Calculated properties

1. Li7TaO6 (No. 146), O self-interstitial: r2SCAN with HSE06 band edges zero-phonon line energy E_ZPL for capture of a hole by the defect with charge -1 3.16 eV, lattice relaxation energy for hole capture by the -1 charge state 2.07 eV, mean phonon energy ħω for hole capture at q = -1 39 meV, lower limit on the Huang–Rhys factor for hole capture by a center of charge -1 52.5, peak emission energy Eem for hole capture at charge -1 (if radiative) 1.09 eV
2. double perovskite Sr2CeIrO6: r2SCAN worst-axis ρ0λ 313 ×10⁻¹⁶ Ω m², transport spin polarization -100 %
3. Cu2AuIn4 (No. 166): r2SCAN shortest Cu–Au bond length 2.60 Å, shortest Cu–In bond length 2.67 Å
4. AlCrS3 (Pnma): r2SCAN magnetic moment 0.00 Bohr magnetons per atom
5. NaPu3Cl8 (No. 166): r2SCAN+rVV10 DOS(EF) (with SOC) 0.93 per eV per atom
6. Rb2Cu2NpTe4 (No. 12): r2SCAN+rVV10 shifted to the HSE06 gap refractive index n (λ → ∞) 2.93, electronic contribution to the dielectric constant 8.61, real refractive index (589 nm) 2.39, optical birefringence (λ → ∞) 0.690, refractive-index anisotropy at 589 nm 1.002, direct absorption onset at α = 1 μm⁻¹ 0.81 eV
7. CaPtO3 (No. 63): r2SCAN isochoric specific heat capacity (298 K) 0.332 J g⁻¹ K⁻¹
8. antifluorite Li2O, Na-on-Li substitution: r2SCAN with HSE06 band edges zero-phonon line energy E_ZPL for capture of an electron by the defect with charge +1 5.92 eV, E_rel (e⁻ capture at q = +1) 1.04 eV, average phonon energy for electron capture in charge state +1 74 meV, lower-bound Huang-Rhys factor for capture of an electron by the defect with charge +1 14.1, classical barrier for nonradiative electron capture in the +1 charge state 5.72 eV, free-to-bound emission peak (radiative electron capture, initial q = +1) 4.88 eV
9. CaAgPaS4 (Imma): HSE06 theoretical band gap 2.73 eV
10. Tl2CuBr4 (P4/mmm): r2SCAN+U+rVV10 largest on-site spin moment (sphere-integrated) 0.44 Bohr magnetons
11. C-type Sc2O3: r2SCAN+rVV10 bulk modulus 186 GPa; vs expt.: bulk modulus = 154 GPa
12. Pd5Zn6 (Immm): r2SCAN small-sphere absorption in water over the 400–700 nm range 26 μm²/μm³, small-sphere absorption in water over the 700–1350 nm range 4.0 μm²/μm³
13. TiSi2N4 (No. 148): HSE06 theoretical minimum direct band gap 3.36 eV, density 3.33 g/cm^3, formation energy ΔEcp relative to the most competing phases 105 meV per atom
14. LaZnBiO (No. 129): r2SCAN shifted to the HSE06 gap theoretical onset–gap separation (E_onset − E_gap) 1.30 eV, direct absorption onset at α = 10 μm⁻¹ 2.04 eV, 589 nm absorption coefficient due to k-conserving transitions 11 per μm, ideal solar cell efficiency for a 0.5 μm thick absorber with direct absorption only 5.1 %
15. KAgH2 (No. 122): r2SCAN with spin–orbit coupling hole-band spin splitting 0.00 meV, linear-in-k valence-band spin-splitting parameter 0.07 eV Å, magnitude of the conduction-band spin splitting 41 meV
16. AgIn5Se8 (No. 111), evaluated at temperature T = 600 K: r2SCAN+rVV10 cutoff frequency for 50% of the phonon heat transport in 100 nm grains 36 cm⁻¹, cutoff frequency for 90% of the phonon heat transport in 100 nm grains 69 cm⁻¹